Calculated properties

formula; space group; system; functional; remark; result
YbPdAl2; Cmcm, no. 63; -; r²SCAN; -; "absolute value of eQV_zz/h at the aluminum nucleus 6.32 MHz; max. NQR freq. (Al) 1.84 MHz"
SrLaCoMnO6; Cm, no. 8; -; r²SCAN+U; -; "Vzz(Sr) -1.95 ×10²¹ V/m²; EFG asymmetry (Sr) 0.17; absolute value of eQV_zz/h at the strontium nucleus 14.4 MHz; max. NQR freq. (Sr) 2.39 MHz; Vzz(La) -3.90 ×10²¹ V/m²; EFG asymmetry (La) 0.02"
Co2B2O5 (cobalt pyroborate); P-1, no. 2; (01-1) facet, O termination above Co, from the bulk band edges; HSE; -; surface ionization potential 6.95 eV
NaCuO; I4/mmm, no. 139; holes in the valence band; r²SCAN + SOC; The holes are so heavy that they may hop rather than move in bands, which the calculation assumes; "peak relaxation-time-normalized power factor at 300 K 12 ×10¹⁰ W/(m K² s); peak relaxation-time-normalized power factor at 600 K 18 ×10¹⁰ W/(m K² s); peak relaxation-time-normalized power factor at 900 K 20 ×10¹⁰ W/(m K² s)"
BeHgMgSe3; Imm2, no. 44; -; PBE0; -; calculated Eg (direct) 2.531 eV
InAl6P7; R3m, no. 160; ε_[11-20] = +1%, uniaxial; SevenNet-l3i5 (machine-learned potential); -; atomic volume 21.6 Å³/atom
LaRh3Al2; P6/mmm, no. 191; -; r²SCAN; -; calculated E_gap 0.00 eV
Fe2PtCu; I4/mmm, no. 139; -; r²SCAN; -; "real part of the dielectric function at 633 nm -9.2; optical dielectric constant (imaginary part, 633 nm) 21"
amorphous hafnium magnesium oxide (Hf0.78Mg0.22O1.78); -; -; r²SCAN+rVV10; a learned potential made the glass; "minimum thermal conductivity κ_min at 300 K from the Cahill model 0.97 W/(m K); Cahill-Pohl minimum thermal conductivity at high temperature 1.1 W/(m K); longitudinal sound velocity 5.05 km/s; transverse sound velocity vt 2.63 km/s"
Y2VPt9; P4/mmm, no. 123; -; r²SCAN; -; "PDOS(EF) of yttrium 4d orbitals per eV per atom of Y 0.13; PDOS(EF) of vanadium 3d orbitals per eV per atom of V 1.38; PDOS(EF) of platinum 5d orbitals per eV per atom of Pt 0.63"
Li8Pb3; R-3m, no. 166; holes in the valence band; r²SCAN + SOC; The undoped crystal's own electrons and holes change the coefficient by 10 μV/K or more up to 10²⁰ per cm³ at 300 K, up to 10²¹ at 600 K and up to 10²¹ at 900 K, and the second set's often at heavier doping and lower temperature too. Those values hang on the overlap, and on giving electrons and holes the same relaxation time. r2SCAN can close a real gap. HSE06 gives these bands no gap; "thermopower at 900 K for a doping level of 1e+18 cm⁻³ 6 uV/K; thermopower at 900 K for a doping level of 1e+19 cm⁻³ 6 uV/K; thermopower at 900 K for a doping level of 1e+20 cm⁻³ 6 uV/K"
C14H12N2O; P-1, no. 2; -; r²SCAN+rVV10; -; CBM effective mass 5.50 m₀
RbLiSnCl6; P312, no. 149; -; HSE06+BSE; -; "binding energy Eb of the lowest-energy direct exciton 2.212 eV; lowest bright exciton energy 2.921 eV"
CsInP2O7 (cesium indium diphosphate); P21/c, no. 14; -; r²SCAN; -; "convex hull distance ΔE_hull 0.0 meV per atom; cohesive energy Ec 5.09 eV/atom; crystal density 4.14 g/cc"
La2CdZnTi2O9; P21/c, no. 14; -; HSE; -; "calculated Eg (direct) 4.42 eV; calculated band gap including spin-orbit coupling 4.35 eV; crystal density 6.46 g/cc; energy relative to competing phases 48 meV per atom"
SrLa3Ti4O12; Pmm2, no. 25; Sr_La^× defect (site 3 of 3), 40-atom supercell, referenced to the pure elements; r²SCAN; -; energy of formation -0.07 eV
Rb2Li14Pb3O14; Immm, no. 71; V_O defect, lattice site 8m, reduced coordinates (0.29, 0, 0.25); HSE; further charges may be stable; "(+/2+) double donor level above the valence band 1.79 eV; (+/2+) double donor level below the conduction band 1.63 eV; (0/+) donor level above the valence band 1.91 eV; (0/+) donor level below the conduction band 1.51 eV"
Sr2CaTi3O9; Pm, no. 6; -; r²SCAN; -; "[101] hole mass 1.5 m₀; b-axis hole effective mass 3.3 m₀; [10−1] hole mass 9.4 m₀"
CaAuP; P63/mmc; (10-10) surface, ending in AuP over 2 Ca; r²SCAN; -; surface energy γ 1.07 J m⁻²
Ta8W; I4/mmm, no. 139; -; r²SCAN; -; intrinsic resistivity at 300 K 18.0 μΩ·cm
SrNb8O14; Pbam, no. 55; -; r²SCAN; -; "stiffness matrix element C11 231 GPa; stiffness matrix element C12 145 GPa; stiffness matrix element C13 120 GPa; stiffness matrix element C22 348 GPa; stiffness matrix element C23 134 GPa; stiffness matrix element C33 378 GPa"
a-Te-As (27 at.% As, balance Te); -; -; r²SCAN+rVV10; "a learned potential made the glass; this method failed its lab check; its conductivities tend to be low"; "kAF (T = 300 K) 0.130 W/(m K); thermal diffusivity at 300 K 0.111 mm²/s"
alpha-tristrontium phosphate; R-3m, no. 166; -; r²SCAN; -; "percent change in lattice parameter a per 1% change in volume 0.36; Δc/c (%) per 1% ΔV/V 0.29"
HfNbV4; F-43m, no. 216; -; r²SCAN; -; "interband part of Im ε(ω) at a photon energy of 3 eV 18; interband part of Im ε(ω) at a photon energy of 5 eV 9.1"